Calculated properties

Cu2InO4 (I41/a, no. 88); harmonic phonons (r2SCAN+U, with PBEsol+U's Born charges); ratio of upper to lower edge of the lowest phonon band gap (r2SCAN+U, 1 if no gap) 1; zero-point vibrational energy (ZPVE) calculated with r2SCAN+U 65.9 meV per atom; vibrational contribution to the entropy at T = 298 K from r2SCAN with a Hubbard U correction 133.0 J/(mol K); vibrational heat capacity C_v at 298 K from r2SCAN+U harmonic phonons 133.7 J/(mol K)